First-principles data

formula & space group & functional & result \\
\hline
YNi$_9$Si$_3$ & C2/m & r2SCAN & unit cell volume (26 atoms) 306.0 Å³ \\
Ge$_3$Si$_3$N$_8$ & Pm & r2SCAN & unit cell volume 158.9 Å³; number of atoms in the cell 14 \\
Ba$_2$MgBr$_6$ & P$\bar{3}$m1 & PET-MAD-S 1.6 (machine-learned potential) & unit cell volume (Z = 1) 307.5 Å³ \\
NiAlSb & F$\bar{4}$3m & r2SCAN & unit cell volume 206.9 Å³; number of formula units Z 4 \\
GeBi$_2$Te$_4$ & I$\bar{4}$m2 & PET-MAD-S 1.6 (machine-learned potential) & unit cell volume (14 atoms) 471.7 Å³ \\
MgZnO2 & R-3m & r2SCAN & unit cell volume (hexagonal axes) 114.0 Å³; number of atoms in the cell 12 \\
MgAuF4 & P21/c & PBEsol & unit cell volume 150.4 Å³; number of atoms in the cell 12 \\
GdBi$_{16}$CrGe$_{14}$Te$_{48}$ & P31m & r2SCAN+rVV10 & unit cell volume (Z = 1) 2705 Å³; volume per atom 33.81 Å³ \\
Ga$_3$PAs$_2$ & I$\bar{4}$m2 & r2SCAN+D3(BJ)-ATM & unit cell volume (Z = 2) 259.7 Å³ \\
TaPO$_5$ & P4/nmm & PBEsol & unit cell volume 166.5 Å³; number of formula units Z 2; volume per atom 11.90 Å³ \\
Cd$_5$HgO$_6$ & C2/m & PET-MAD-S 1.6 (machine-learned potential) & unit cell volume (Z = 2) 317.4 Å³ \\
rock-salt scandium arsenide & Fm$\bar{3}$m & r2SCAN & unit cell volume (Z = 4) 164.3 Å³; volume per atom 20.54 Å³ \\
AlTeBr & Pnma & r2SCAN+D4 & unit cell volume 395.3 Å³; number of atoms in the cell 12 \\
ThHfN$_2$ & R$\bar{3}$m & r2SCAN & unit cell volume (hexagonal axes, Z = 3) 168.7 Å³ \\
Nb$_2$S$_3$Se & Pm & r2SCAN+rVV10 & unit cell volume 121.9 Å³; number of atoms in the cell 6; volume per atom 20.32 Å³ \\
NaCaSnON & R3m & r2SCAN+rVV10 & unit cell volume (hexagonal axes, 15 atoms) 241.5 Å³ \\
SrIn2Se2S2 & Cccm & r2SCAN+rVV10 & unit cell volume 764.7 Å³; number of atoms in the cell 28 \\
Al4PAs3 & Pmm2 & PBEsol & unit cell volume 178.2 Å³; number of formula units Z 1; volume per atom 22.28 Å³ \\
Co$_4$NiAu & P4/mmm & r2SCAN & unit cell volume 72.22 Å³; number of atoms in the cell 6 \\
Tl$_3$AsS$_3$ & R3m & r2SCAN+rVV10 & unit cell volume (hexagonal axes, 21 atoms) 554.6 Å³; volume per atom 26.41 Å³ \\
Zr$_6$CoPd & I4/mmm & r2SCAN & unit cell volume (16 atoms) 325.8 Å³ \\
SnSi$_3$CGe$_3$ & R3m & GFN1-xTB (tight binding) & unit cell volume (hexagonal axes) 488.0 Å³; number of atoms in the cell 24 \\
Fe2Rh3Pt2Ni & Pmm2 & r2SCAN & unit cell volume (Z = 1) 108.9 Å³; volume per atom 13.62 Å³ \\
CaSiO3 & Cmcm & r2SCAN & unit cell volume 186.9 Å³; number of atoms in the cell 20 \\
Cr$_2$Ru & I4/mmm & r2SCAN & unit cell volume (6 atoms) 78.06 Å³; volume per atom 13.01 Å³ \\
Mg$_2$Rh & I4/mmm & r2SCAN & unit cell volume 101.3 Å³; number of atoms in the cell 6 \\
Pd$_8$Ag & I4/mmm & PBEsol & unit cell volume 265.4 Å³; number of formula units Z 2 \\
NaGdSe$_2$ & R$\bar{3}$m & r2SCAN & unit cell volume (hexagonal axes, Z = 3) 313.6 Å³ \\
InAlPAs & Pmm2 & r2SCAN & unit cell volume (4 atoms) 96.61 Å³ \\
Ruddlesden–Popper La$_4$Co$_3$O$_{10}$ & I4/mmm & r2SCAN & unit cell volume 411.1 Å³; number of atoms in the cell 34; volume per atom 12.09 Å³ \\
Ca$_{23}$CuHf$_4$O$_{32}$ & Cm & r2SCAN0 & unit cell volume (Z = 2) 1709 Å³ \\
Na6LiSc14As7S14 & R-3 & r2SCAN & unit cell volume (hexagonal axes, Z = 3) 2572 Å³ \\